Simulation summary

| crystal | symmetry | method | result |
|---|---|---|---|
| Li4Ag3Se (lithium silver selenide) | Cmcm | r²SCAN | bulk elastic modulus 46 GPa |
| intermetallic YZrIn | P6_3/mmc | r²SCAN | ρ_calc 6.43 g/cm³; energy above the lowest-energy combination of other phases 128 meV/atom; E_coh 4.40 eV atom⁻¹; DOS at EF 0.38 per eV per atom |
| GdKP4O12 | C2/c | r²SCAN | elastic constant C11 89.7 GPa; elastic constant C12 1.7 GPa; elastic constant C13 14.1 GPa; elastic constant C22 61.2 GPa; elastic constant C23 24.5 GPa; elastic constant C33 99.5 GPa |
| CaPd5P (calcium palladium phosphide) | P4/mmm | r²SCAN | EFG Vzz (Ca) -0.69 ×10²¹ V/m²; EFG asymmetry parameter η at the Ca site 0.00; Ca quadrupolar coupling magnitude 0.682 MHz; highest pure quadrupole resonance frequency of calcium 0.146 MHz; EFG Vzz (P) 0.45 ×10²¹ V/m²; EFG asymmetry parameter η at the P site 0.00 |